Computed values

infinite-layer YNiO2 (space group P4/mmm); HISS (remark: doubtful); unit cell volume (Z = 1): 46.20 Å³
Cd$_{3}$I$_{4}$Br$_{2}$ (space group No. 59); r2SCAN+rVV10; cell volume V (Z = 2): 608.4 Å³
CuAg3Al3 (space group R3); SOGGA; cell volume (hexagonal axes): 317.7 Å³; number of atoms in the cell: 21; volume per atom: 15.13 Å³
In$_{4}$CdLi$_{3}$La$_{4}$Mg$_{4}$ (space group No. 215); DFT-PBEsol; volume of the unit cell (16 atoms): 394.8 Å³
TiGdO$_{3}$ (space group No. 194); DFT-PBEsol; unit cell volume (10 atoms): 128.5 Å³
Ac2SH4 (space group R-3m); DFT-PBEsol; cell volume V (hexagonal axes): 334.6 Å³; number of formula units Z: 3
InRbSiO$_{4}$ (space group No. 173); MACE-MPA-0 (machine-learned potential); cell volume V (14 atoms): 252.7 Å³
SnBaS$_{3}$ (space group No. 63); r2SCAN+rVV10; cell volume (Z = 4): 488.2 Å³
CdAu$_{4}$Hf (space group No. 12); DFT-PBEsol; unit cell volume (12 atoms): 216.5 Å³
NaCu3ZrSe2S2 (space group Cmm2); DFT-HSE06; cell volume (18 atoms): 408.9 Å³
Pd$_{3}$Fe (space group No. 47); DFT-PBEsol; unit cell volume (4 atoms): 55.81 Å³
Ir$_{2}$Co$_{2}$Mg$_{2}$O$_{9}$ (space group No. 165); PBE+U; cell volume V (30 atoms): 316.8 Å³
Ta$_{3}$HfC$_{4}$ (space group No. 123); BLYP; cell volume (8 atoms): 95.39 Å³; volume per atom: 11.92 Å³
Ag$_{2}$SrBaPSb (space group No. 44); DFT-r2SCAN; cell volume: 663.5 Å³; number of formula units Z: 4; volume per atom: 27.64 Å³
HgZnSe2 (space group P63mc); Stillinger-Weber (force field); volume of the unit cell: 202.2 Å³; number of formula units Z: 2; volume per atom: 25.27 Å³
SnCdRh (space group No. 129); DFT-r2SCAN; conventional cell volume: 120.1 Å³; number of formula units Z: 2
Ga$_{8}$Ag$_{2}$Rh (space group No. 12); DFT-r2SCAN; cell volume V: 386.3 Å³; number of atoms in the cell: 22
ZnCuO$_{2}$ (space group No. 156); MACE-MPA-0 (machine-learned potential); volume of the conventional unit cell (Z = 1): 48.29 Å³
SnZnSSe (space group R3m); MACE-MPA-0 (machine-learned potential); unit-cell volume (hexagonal axes, 12 atoms): 341.5 Å³; volume per atom: 28.45 Å³
Al$_{2}$GaB$_{2}$As$_{5}$ (space group No. 160); DFT-PBEsol; unit-cell volume (hexagonal axes, Z = 3): 569.1 Å³
InAlSb2 (space group R-3m); DFT (LDA); unit-cell volume (hexagonal axes): 300.7 Å³; number of formula units Z: 3
MoWS$_{2}$Se$_{2}$ (space group No. 187); GFN1-xTB (tight binding) (remark: doubtful: it relaxed to a cell whose proportions differ from the given one's by over 8%); cell volume V (6 atoms): 109.3 Å³
Ge$_{2}$MoCrTe$_{6}$ (space group No. 146); PBE+D3(BJ); unit cell volume (hexagonal axes): 787.4 Å³; number of formula units Z: 3; volume per atom: 26.25 Å³
Ca3Pd4Bi8 (space group Pbam); r2SCAN+rVV10; volume of the unit cell: 771.3 Å³; number of atoms in the cell: 30